## Ga₂AlPAs₂ (I4̄m2, tetragonal)
GW (G0W0@PBE) results
theoretical direct band gap: 2.096 eV

## CsLiVTe₂ (I4̄m2, tetragonal)
DFT (PBE) results
maximum magnetic moment on an individual atom: 2.53 Bohr magnetons
magnetization: 0.21 T
abs((N_↑ − N_↓)/(N_↑ + N_↓)) at EF: 100 %
min(E_non-FM) − EFM: 1 meV per magnetic atom